Simulation summary

Formula	Space group	Case	Functional	Phonon frequency at which cumulative κ_lat reaches 50% of the total [cm-1]	Phonon frequency at which cumulative κ_lat reaches 90% of the total [cm-1]
cryolite (Na3AlF6)	-	at 300 K	DFT (r2SCAN)	51	248
Zr2RuPdBi2 intermetallic	I-42d	at 300 K	DFT (r2SCAN)	50	89
rubidium tantalum chloride RbTaCl6	C2/c	at 300 K	r²SCAN+rVV10	30	157
Mg3MnO2(BO3)2	C2/m	at 600 K	r²SCAN+U	127	306
barium manganese phosphide BaMn2P2	I4/mmm	at 600 K	DFT (r2SCAN)	61	158
YAgOTe	P4/nmm	at 300 K	DFT (r2SCAN)	120	413
calcium manganese arsenide Ca2MnAs2	Cmc21	at 600 K	DFT (r2SCAN)	51	127
FeSnSbO6	P42nm	at 300 K	r²SCAN+U	84	198
GaCr4Se8	F-43m	at 300 K	DFT (r2SCAN)	40	87
Ag2Al2Te3S	C2	at 300 K	r²SCAN+rVV10	22	101
MgRu2O6	P-31m	at 600 K	DFT (r2SCAN)	85	268
magnesium chromium oxide MgCr2O4	Fd-3m	at 300 K	r²SCAN+U	91	213
NiAlS2	I212121	at 600 K	DFT (r2SCAN)	44	118
LaCrTeO6	P-31c	at 600 K	r²SCAN+U	73	316
CsGa3 intermetallic	I-4m2	at 600 K	DFT (r2SCAN)	33	79
Al2SeO6	Pnnm	at 600 K	DFT (r2SCAN)	118	317